Computed values

Zr4GaGe7 (zirconium gallium germanide) [I-4m2, #119] / DFT (r2SCAN) / ⟨q_Bader⟩(Zr) 1.44 e / ⟨q_Bader⟩(Ga) -0.23 e / ⟨q_Bader⟩(Ge) -0.79 e
SrPd4F12 (strontium palladium fluoride) [Im-3, #204] / DFT (r2SCAN) / E_above_hull 55 meV atom⁻¹ / cohesive energy per atom 3.60 eV/atom / mass per unit volume 4.68 g/cm3
NdSF [P4/nmm, #129], V_S / r2SCAN with HSE06 band edges (remark: further charges may be stable; 4f levels left out) / (2+/1+) level relative to the valence band maximum 1.97 eV / (2+/1+) level's depth below the conduction band minimum 0.18 eV
CaMnTe2 (calcium manganese telluride) [P-3m1, #164] / r2SCAN+rVV10 / absolute value of the nuclear quadrupole coupling constant of manganese 2.47 MHz / highest NQR transition frequency for Mn 0.739 MHz / EFG tensor eigenvalue V_zz for Te -0.49 ×10²¹ V/m² / η_Q(Te) 0.92
BaCu2Au3 [P6/mmm] / DFT (r2SCAN) / 5d-projected local density of states at the Fermi level per eV per barium atom 0.76 / 3d-projected local density of states at the Fermi level per eV per copper atom 0.099 / 5d-projected local density of states at the Fermi level per eV per gold atom 0.13
Ca2ZrO4 [Pbam] / DFT (r2SCAN) / κ_L along the highest-κ direction at 300 K (r2SCAN, BTE) 13.33 W/m·K
ScZrSi (scandium zirconium silicide) [P4/nmm, #129] / DFT (r2SCAN) / mean atoms-in-molecules (AIM) basin volume for Sc 12.6 Å³ / mean atoms-in-molecules (AIM) basin volume for Zr 18.1 Å³ / mean atoms-in-molecules (AIM) basin volume for Si 30.8 Å³
InAl2F9 (indium aluminum fluoride) [P321, #150] / DFT (r2SCAN) / phonon free energy at 50 K 64 meV atom⁻¹ / phonon free energy at 100 K 62 meV atom⁻¹ / phonon free energy at 200 K 53 meV atom⁻¹ / phonon free energy at 298 K 37 meV atom⁻¹ / phonon free energy at 600 K -51 meV atom⁻¹ / phonon free energy at 1000 K -224 meV atom⁻¹